First-principles data

Task: estimate the r2SCAN with the coupling to phonons result for trigonal Ti2CaN3 (No. 164) (spin-orbit: if heavy).
Answer: electronic heat capacity coefficient calculated with r2SCAN, after any correction for spin-orbit interaction 7.01 mJ/(mol K²)

Task: estimate the r2SCAN with the coupling to phonons result for Mg6Rh5Cu (Immm).
Answer: electronic heat capacity coefficient calculated with r2SCAN, after any correction for spin-orbit interaction 13.76 mJ/(mol K²)

Q: What does r2SCAN with the coupling to phonons give for rhombohedral Ga2AgLi2 (No. 166)?
A: The electronic heat capacity coefficient calculated with r2SCAN, after any correction for spin-orbit interaction is 3.57 mJ/(mol K²).

Task: estimate the r2SCAN with the coupling to phonons result for NaBaSi (Cmcm).
Answer: electronic heat capacity coefficient calculated with r2SCAN, after any correction for spin-orbit interaction 3.06 mJ/(mol K²)

Task: estimate the r2SCAN with the coupling to phonons result for tetragonal Tc5Si3 (No. 140) (spin-orbit: if heavy).
Answer: electronic heat capacity coefficient calculated with r2SCAN, after any correction for spin-orbit interaction 30.34 mJ/(mol K²)

Q: What does r2SCAN with the coupling to phonons give for Mg2AgB3 (P-3m1) (spin-orbit: if heavy)?
A: The electronic heat capacity coefficient calculated with r2SCAN, after any correction for spin-orbit interaction is 4.11 mJ/(mol K²).

Task: estimate the Eliashberg theory (on r2SCAN's linear response, with PBEsol's spin-orbit correction) result for HfZrB4 (Pmmm).
Answer: electronic heat capacity coefficient calculated with r2SCAN, after any correction for spin-orbit interaction 1.41 mJ/(mol K²), Tc (anisotropic Eliashberg, r2SCAN, any SOC correction included) 0.0 K, λe-ph 0.13, superconducting critical temperature Tc from the isotropic Eliashberg equations 0.0 K, electron–phonon coupling constant times mean square phonon energy (r2SCAN, including any spin–orbit correction) 415 meV² and logarithmic average phonon frequency ω_log in r2SCAN, including any spin-orbit correction 41.8 meV

Q: What does r2SCAN with the coupling to phonons give for B32 lithium aluminide (spin-orbit: if heavy)?
A: The electronic heat capacity coefficient calculated with r2SCAN, after any correction for spin-orbit interaction is 1.01 mJ/(mol K²).